Computed values

1. TaMn2Ge in I4/mmm: r2SCAN field gradient Vzz (Mn) -1.36 ×10²¹ V/m², field gradient's asymmetry (Mn) 0.00, quadrupole coupling size (Mn) 10.9 MHz, highest NQR line (Mn) 3.27 MHz, field gradient Vzz (Ta) -16.1 ×10²¹ V/m², field gradient's asymmetry (Ta) 0.00
2. NiS6F2 (111) surface in C2/m, terminated by F (out of SF) over Ni, F (out of SF) and S and, on the other side, terminated by S over S, S (out of SF), S (out of SF) and S: r2SCAN+rVV10 mean surface energy 0.41 J/m², empty surface states below conduction bottom 0.51 eV, mean tensile surface stress averaged over directions 0.1 N/m
3. Mo3W in P2/m: r2SCAN rms displacement at 298 K (W, a) 0.048 Å, rms displacement at 298 K (W, b) 0.050 Å, rms displacement at 298 K (W, c) 0.050 Å, rms displacement at 298 K (Mo, a) 0.051 Å, rms displacement at 298 K (Mo, b) 0.051 Å, rms displacement at 298 K (Mo, c) 0.051 Å
4. CoHf3B7 in Cmcm: r2SCAN reflectance (450 nm) 44 %, reflectance (550 nm) 49 %, reflectance (633 nm) 50 %, reflectance (650 nm) 49 %
5. cubic double perovskite IrYBa2O6: r2SCAN energy of formation -2.63 eV/atom
6. Sn3Ge in I-42d: HSE06 energy of formation 0.18 eV/atom
7. SnAg4SiS2Te4 in Cm: r2SCAN-L theoretical band gap 0.24 eV
8. LuRe2 in P63/mmc: r2SCAN volume 17.9 Å³/atom
9. Rh6FeB3 in Cm: r2SCAN mean Bader basin volume (Fe) 9.6 Å³, mean Bader basin volume (Rh) 14.1 Å³, mean Bader basin volume (B) 6.7 Å³
10. NbZrB2 in Amm2: v2-sregTM density of states within about 0.4 eV of the Fermi level 0.410 states/eV per atom
11. RhYH6 in R-3m, uniaxially strained by -2% along [0001]: PBEsol energy relative to the unstrained cell 1.091 meV/atom, uniaxial stress, positive in tension -2.225 GPa
12. chloromagnesite (MgCl2): r2SCAN+rVV10 and r2SCAN strongest infrared line 254 cm-1, strongest infrared line's intensity 548 km/mol, total infrared intensity 680 km/mol, highest polar longitudinal frequency 401 cm-1
13. amorphous Ti0.8Hf0.2O2 on monolayer WSe2: r2SCAN with hybrid band edges (remark: a learned potential made the glass; this method failed its lab check) hole barrier 3.11 eV
14. MnPt2 in Immm: PBEsol (remark: not the ground state) lowest optical phonon at the zone centre (negative if imaginary) 96.77 cm⁻¹
15. Al3SbO7 in R3m, same cell size and shape as Al3PO7: PBEsol mean electron mass 0.48 m_e
16. beta-Si3N4, (O(N) + O(i)) complex: HSE06 (remark: shallow levels aren't counted) highest stable charge 0 e, lowest stable charge -3 e